Calculated properties

crystal; symmetry; functional; result
sodium metaniobate; #62; r2SCAN meta-GGA; "closest Nb–O contact distance 1.98 Å; closest Na–O contact distance 2.38 Å"
MgRuGa2; P21/c; r2SCAN meta-GGA; "closest Ru–Ga contact distance 2.46 Å; closest Mg–Ga contact distance 2.78 Å"
LaRhSi; #129; r2SCAN meta-GGA; "closest Rh–Si contact distance 2.42 Å; closest La–Si contact distance 3.11 Å"
CuSbO3F; #2; r2SCAN+U; "closest Cu–O contact distance 1.85 Å; closest Sb–O contact distance 1.85 Å; closest Cu–F contact distance 2.02 Å"
LiTlSrBr4; #11; r2SCAN+rVV10; "closest Li–Br contact distance 2.44 Å; closest Sr–Br contact distance 3.05 Å; closest Tl–Br contact distance 3.21 Å"
Rb2NaAmI6; #166; r2SCAN+rVV10; "closest Na–I contact distance 3.04 Å; closest Am–I contact distance 3.05 Å; closest Rb–I contact distance 4.15 Å"
Tl2Sc2HfTe6; #12; r2SCAN+rVV10; "closest Hf–Te contact distance 2.89 Å; closest Sc–Te contact distance 2.92 Å; closest Tl–Te contact distance 3.37 Å"
Li2InSbI6; #148; r2SCAN+rVV10; "closest Li–I contact distance 2.97 Å; closest Sb–I contact distance 3.02 Å; closest In–I contact distance 3.36 Å"
C4H8CdF4MoN2O4; #154; r2SCAN+rVV10; "closest H–O contact distance 0.97 Å; closest H–C contact distance 1.08 Å; closest N–C contact distance 1.33 Å; closest Mo–O contact distance 1.71 Å; closest H–F contact distance 1.76 Å; closest Cd–O contact distance 2.27 Å"
Ba3Lu2O5Se; #123; r2SCAN meta-GGA; "closest Lu–O contact distance 2.07 Å; closest Ba–O contact distance 2.71 Å; closest Ba–Se contact distance 3.54 Å"
La6PdSe5; C2/m; r2SCAN+rVV10; "closest La–Pd contact distance 3.00 Å; closest La–Se contact distance 3.04 Å"
tetragonal dimanganese boride; #140; r2SCAN meta-GGA; "distance between nearest boron atoms 2.11 Å; closest Mn–B contact distance 2.18 Å"
Ca3Pd2In9; #71; r2SCAN meta-GGA; "distance between nearest indium atoms 2.86 Å; closest Pd–In contact distance 2.86 Å; closest Ca–Pd contact distance 3.22 Å; closest Ca–In contact distance 3.36 Å"
Y4ZnSe2S; #10; r2SCAN meta-GGA; "closest Y–Zn contact distance 2.80 Å; closest Y–S contact distance 2.81 Å; closest Y–Se contact distance 2.91 Å"
Rb3Li2PuF9; P-3m1; r2SCAN meta-GGA; "closest Li–F contact distance 1.91 Å; closest Pu–F contact distance 2.15 Å; closest Rb–F contact distance 2.76 Å"
BaCuBr4; #119; r2SCAN+rVV10; "closest Cu–Br contact distance 2.42 Å; closest Ba–Br contact distance 3.28 Å"